1. non-crystalline 69.5HfO2·16.8Ta2O5·10.8ZrO2·3Al2O3: r²SCAN+rVV10 (remark: a learned potential made the glass) mass density 8.290 g cm⁻³, modulus of elasticity 124.508 GPa, average number of nearest neighbors per cation 6.106, average nearest-neighbor bond length 2.064 angstrom, energy of formation -3.479 eV/atom
2. Y-Cu-Ga compound Y3Cu4Ga4 (Immm): r2SCAN ρ 6.74 g cm⁻³
3. GeTaWS7 (P1): r²SCAN+rVV10 ρ 4.98 g cm⁻³, decomposition energy (negative if stable) 84 meV per atom, cohesive energy 4.93 eV/atom
4. Zr5BSb3 (P63/mcm): PBEsol ρ 7.89 g cm⁻³, decomposition energy (negative if stable) -14 meV per atom, density of states at the Fermi level 0.35 per eV per atom